Q: What does PBEsol, harmonic, at constant volume give for Ca₂BN₂Cl (R3̄m, no. 166)?
A: The harmonic Cv(298 K) from PBEsol is 114.6 J/(mol K).

Task: estimate the PBEsol, harmonic, at constant volume result for CaTh3As4 (Pm-3m) (element: Th).
Answer: harmonic Cv(298 K) from PBEsol 191.2 J/(mol K)

Q: What does PET-OMAD-S (machine-learned potential) give for Cd₂CaAs₂ (P3̄m1, no. 164)?
A: The min. optical phonon freq. at Γ (imag. as negative) is 64.54 cm⁻¹, the directionally averaged linear coefficient of thermal expansion (CTE) at room temperature is 15.46 10⁻⁶/K, the α⊥c(300 K) is 11.88 10⁻⁶/K, the linear thermal expansion coefficient parallel to the c axis at room temperature is 22.63 10⁻⁶/K, the Gruneisen gamma at room temperature is 1.431 and the Cp at room temperature is 122.85 J/(mol K).

Q: What does r2SCAN+rVV10, harmonic give for SrIrH7 (P212121)?
A: The ratio of the frequencies just above and just below the lowest phonon gap in r2SCAN (1 for a gapless spectrum) is 2.24, the zero-point vibrational energy (ZPVE) from the r2SCAN meta-GGA is 170.9 meV/atom and the vibrational contribution to the entropy at 298 K using the r²SCAN functional is 134.1 J/(mol K).